{"compound": "Ba3In", "space_group": "P6_3/m", "method": "revTPSS", "magnetic moment [μB/atom]": 0.00}
{"compound": "CeGe2Ti", "space_group": "P4/mmm", "method": "r2SCAN meta-GGA", "magnetic moment [μB/atom]": 0.00}